PdK2RbF5 in P4/mbm, positive charge carriers (holes) | HSE06 with spin–orbit coupling (remark: The holes are so heavy that they may hop rather than move in bands, which the calculation assumes) | S at carrier concentration 1e+18 cm⁻³ and T = 900 K 862 μV K⁻¹ | S at carrier concentration 1e+19 cm⁻³ and T = 900 K 664 μV K⁻¹ | S at carrier concentration 1e+20 cm⁻³ and T = 900 K 465 μV K⁻¹ | S at carrier concentration 1e+21 cm⁻³ and T = 900 K 264 μV K⁻¹